Within r²SCAN+rVV10, Pu2I3F (C2/m, #12) is found to have a nearest neighbours (Pu–F) of 2.39 Å and a nearest neighbours (Pu–I) of 3.19 Å.
Within PBEsol, In10PN (P2/m, #10) (remark: doubtful: the cells may differ in a second way, such as a distortion that only some of them made, so their differences needn't come from the stated change) is found to have a lowest optical phonon at the zone centre (negative if imaginary) of 19.67 cm⁻¹.
Within a dielectric-dependent hybrid + SOC, the junction between SrxCa1−xTiO3 (x = 0.5) and KTaO3, pseudomorphic on KTa0.5Sb0.5O3(001) (remark: this method failed a lab check: barrier for electrons) is found to have an electron barrier from the first layer into the second of -0.192 eV.
C3H15Cl3MnNO3P (P21, #4) was studied in r²SCAN+rVV10, where its hole mass (along a) equals 5.6 m_e.
Within r2SCAN, pyrite-type MgSe2 is found to have an electrons per atom (filled shells, Se 4p) of 4.7 and a band centre from the valence band top (filled shells, Se 4p) of -2.56 eV.
Within r2SCAN, SrPdH6 (R-3m) is found to have a volume of 10.4 Å³ per atom.
Within PBEsol+DMFT at 600 K with a fixed double counting, paramagnetic, TaVAl (Imma) is found to have a paramagnet's gap by DMFT of 0.0 eV, a mass enhancement by DMFT of 1.10, an electronic heat capacity coefficient γ by DMFT, per formula unit of 6.6 mJ/(mol K²), a largest instantaneous local moment along one axis by DMFT of 1.87 μB and a paramagnet's largest lasting local moment along one axis by DMFT of 0.20 μB.
Hole-type charge carriers in In5AuS8 (F-43m, #216) was studied in HSE06 + SOC, where its Seebeck coefficient at 900 K (doping 1e+18 per cm³) equals -220 μV/K, its Seebeck coefficient at 900 K (doping 1e+19 per cm³) equals 32 μV/K, its Seebeck coefficient at 900 K (doping 1e+20 per cm³) equals 398 μV/K and its Seebeck coefficient at 900 K (doping 1e+21 per cm³) equals 214 μV/K.
Ag2SrGeCl6 (R3) was studied in HSE06+BSE, where its binding energy of the lowest direct exciton equals 0.918 eV, its energy of the lowest bright exciton equals 3.515 eV and its refractive index at 589 nm with excitons equals 2.071.
an Au(111) (Fm-3m)/AgAlTe2(101) (I-42d) Schottky contact was studied in r²SCAN+rVV10 with HSE06 band edges (remark: this method failed a lab check: a barrier's change between two metals on one substrate), where its electron barrier equals 1.25 eV and its hole barrier equals 0.709 eV.
Cd3HgS4 (Pm-3m, #221) was studied in r²SCAN+rVV10, where its bulk modulus equals 86 GPa.
NiFe2Br6Cl2 (P-3) was studied in r²SCAN+U+rVV10, where its mean electron mass equals 9.80 electron masses.
Within r2SCAN, Pt6RhCo5 (Immm, #71) is found to have an energy of formation of -0.13 eV per atom.
Nb2NiSe2S4 (C2/m) (at 600 K) was studied in r²SCAN+rVV10, where its median speed (heat carriers along the worst direction) equals 1.2 km/s and its median lifetime (heat carriers along the worst direction) equals 28 ps.
Within LDA, CuAsSe4 (C2/m, #12) (remark: doubtful: it includes the strain energy of another functional's geometry) is found to have an energy of formation of -0.03 eV per atom.
Within r²SCAN+U, CrNb3P6O24 (R3, #146) is found to have an elastic constant (C11) of 146 GPa, an elastic constant (C12) of 29.8 GPa, an elastic constant (C13) of 51.2 GPa, an elastic constant (C33) of 72.2 GPa, an elastic constant (C44) of 55.2 GPa and an elastic constant (C14) of -10.7 GPa.
Within r²SCAN+rVV10 with HSE06 band edges, the ZrSiO4(100) (I41/amd)/NbO2(100) (I41/a) heterojunction is found to have a valence offset (film less substrate) of -3.59 eV and a conduction offset (film less substrate) of 1.38 eV.
A configurationally random alloy of ZnxMg1−xGeO3 (x = 0.625) (R-3, #148) was studied in r2SCAN, where its energy of formation equals -1.98 eV per atom.
CaAgGe (Imm2) was studied in r2SCAN, where its electrons per atom (filled shells, Ag 4d) equals 9.8, its band centre from the Fermi level (filled shells, Ag 4d) equals -5.65 eV, its electrons per atom (filled shells, Ge 4s) equals 1.6, its band centre from the Fermi level (filled shells, Ge 4s) equals -8.93 eV, its electrons per atom (filled shells, Ge 4p) equals 3.7 and its band centre from the Fermi level (filled shells, Ge 4p) equals -2.90 eV.
half-Heusler SnRhTa was studied in r2SCAN, where its distance to the next valence band equals 0.00 eV.
Li2SrVCl6 (R3) was studied in HSE06, where its sizes of the largest moments within atomic spheres (V) equals 2.52 μB.
ZnPt2Fe (P4/mmm, #123) was studied in MACE-MPA-0 (machine-learned potential) (remark: without LO-TO splitting), where its top optical phonon equals 236 cm⁻¹.
BiAl2O5 (Pnma) was studied in r²SCAN+rVV10, where its density equals 6.73 g/cm³, its energy above competing phases equals 66 meV/atom, its cohesive energy equals 5.52 eV/atom and its states at Fermi level equals 0.10 per eV per atom.
Within r2SCAN, B2 YIr (Pm-3m) is found to have a mean Bader basin volume (Y) of 13.6 Å³ and a mean Bader basin volume (Ir) of 26.3 Å³.